Q: What does DD-RSH-CAM give for Li_{Be} in As4 Be2 Ge1 Sn1 (I-4) (multiplicity 2, Wyckoff letter c, fractional position 0, 0.5, 0.25)?
A: The (0/-) thermodynamic transition level above the valence band edge is 0.03 eV and the (0/-) thermodynamic transition level below the conduction band edge is 1.27 eV.

Q: What does HSE06 give for Hᵢ in cadmium germanium nitride (I-42d)?
A: The (+/0) thermodynamic transition level above the valence band edge is 2.01 eV and the (+/0) thermodynamic transition level below the conduction band edge is 0.02 eV.

Task: estimate the r2SCAN with HSE06 band edges result for Cl_{O} in Bi10 Mo3 O24 (C2) (multiplicity 4, Wyckoff letter c, fractional position 0.18, 0.14, 0.84) (remark: further charges may be stable).
Answer: (+/0) thermodynamic transition level above the valence band edge 2.53 eV and (+/0) thermodynamic transition level below the conduction band edge 1.29 eV

Q: What does HSE06 give for Sm_{Cd} in Cd2 Se3 Zn1 (Imm2) (remark: 4f levels left out)?
A: The (+/0) thermodynamic transition level above the valence band edge is 1.69 eV and the (+/0) thermodynamic transition level below the conduction band edge is 0.02 eV.

Q: What does r2SCAN+rVV10 with HSE06 band edges give for Nb_{Ti} in Ba3 S5 Ti1 (I4/mcm) (remark: further charges may be stable)?
A: The (+/0) thermodynamic transition level above the valence band edge is 1.55 eV and the (+/0) thermodynamic transition level below the conduction band edge is 0.65 eV.

Q: What does r2SCAN+rVV10 with HSE06 band edges give for Sb_{Se} in Na3 Se4 Si1 (P2₁/c) (at (0.48, 0.15, 0.22) on a 4e lattice site)?
A: The (+/0) thermodynamic transition level above the valence band edge is 0.85 eV, the (+/0) thermodynamic transition level below the conduction band edge is 1.88 eV, the (0/-) thermodynamic transition level above the valence band edge is 1.65 eV and the (0/-) thermodynamic transition level below the conduction band edge is 1.08 eV.

Task: estimate the HSE06 result for Ni_{Zn} in ordered Cd₀.₅Zn₀.₅S (Pna2₁).
Answer: (+/0) thermodynamic transition level above the valence band edge 0.02 eV, (+/0) thermodynamic transition level below the conduction band edge 2.67 eV, (0/-) thermodynamic transition level above the valence band edge 2.37 eV and (0/-) thermodynamic transition level below the conduction band edge 0.32 eV

Task: estimate the HSE06 result for interstitial O in SrCa2O3 (P-3m1).
Answer: (+/0) thermodynamic transition level above the valence band edge 0.27 eV, (+/0) thermodynamic transition level below the conduction band edge 4.74 eV, (0/2-) thermodynamic transition level above the valence band edge 3.27 eV and (0/2-) thermodynamic transition level below the conduction band edge 1.73 eV

Q: What does HSE06 give for Si_{Ga} in amorphous Ga₂O₃ (average over sites) (remark: this method failed its lab check; a learned potential made the glass; only 3 of 6 sites gave a value; often metastable)?
A: The (+/-) thermodynamic transition level above the valence band edge is 4.53 eV and the (+/-) thermodynamic transition level below the conduction band edge is -0.79 eV.

Q: What does r2SCAN with HSE06 band edges give for Si_{Al} in Al1 N1 O2 Zn2 (Cmc2₁)?
A: The (+/0) thermodynamic transition level above the valence band edge is 3.26 eV and the (+/0) thermodynamic transition level below the conduction band edge is 0.05 eV.

Task: estimate the HSE06 result for v_{O} in Ga1 O6 Sc3 (R-3) (18f lattice site located at 0.03, 0.21, 0.4).
Answer: (2+/+) thermodynamic transition level above the valence band edge 3.53 eV, (2+/+) thermodynamic transition level below the conduction band edge 2.73 eV, (+/0) thermodynamic transition level above the valence band edge 3.69 eV and (+/0) thermodynamic transition level below the conduction band edge 2.57 eV

Q: What does HSE06 give for Pr_{Zn} in ordered ZnTe₀.₂Se₀.₈ (I-4m2) (at (0, 0, 0.4) on a 4e lattice site) (remark: 4f levels left out)?
A: The (+/0) thermodynamic transition level above the valence band edge is 2.05 eV and the (+/0) thermodynamic transition level below the conduction band edge is 0.02 eV.